Q: What does DFT-r2SCAN give for Sc$_2$RuIn$_2$ (I4/mmm, #139)?
A: The volume is 20.7 Å³/atom.

Task: estimate the r2SCAN+rVV10 result for Pb$_2$AsI (R$\bar{3}$m, #166).
Answer: average net Bader charge per Pb atom 0.77 e, average net Bader charge per As atom -0.97 e and average net Bader charge per I atom -0.56 e